crystal & symmetry & system & functional & remark & result \\
\hline
Sc2AsTe & R-3m & - & OFR2 & - & DOS near EF (about ±0.2 eV) 0.461 states/eV per atom; average vF 4.711 10⁵ m/s \\
HfTcSn & I4/mmm, tetragonal & - & r2SCAN & - & bulk resistivity times mean free path along the axis where the product is largest 108 ×10⁻¹⁶ Ω m² \\
AgZn₂F₅ & Cmcm, orthorhombic & holes & r2SCAN with spin–orbit coupling & - & Seebeck coefficient S at T = 300 K and doping concentration 1e+18 cm⁻³ 774 uV/K; Seebeck coefficient S at T = 300 K and doping concentration 1e+19 cm⁻³ 575 uV/K; Seebeck coefficient S at T = 300 K and doping concentration 1e+20 cm⁻³ 377 uV/K; Seebeck coefficient S at T = 300 K and doping concentration 1e+21 cm⁻³ 177 uV/K \\
Pd(100) (Fm3̄m) contact to SrZnF₄(001) (I4₁/a) & - & - & r2SCAN+rVV10 with HSE06 band edges & this method failed a lab check: a barrier's change between two metals on one substrate & electron injection barrier 2.21 eV; hole injection barrier 5.45 eV \\